Crystal & System & Functional & Remark & Complex binding energy ($\mathrm{Ca_{Ga}}^{×}$ + $\mathrm{Ca_{Ga}}^{•}$ -> ($\mathrm{Ca_{Ga}}$–$\mathrm{Ca_{Ga}}$)$^{•}$, energy released on pairing) [eV] \\
\hline
gallium nitride (GaN) & $\mathrm{Ca_{Ga}}$–$\mathrm{Ca_{Ga}}$ & HSE & the host may rearrange around Ca_Ga–Ca_Ga(+1) & 0.71 \\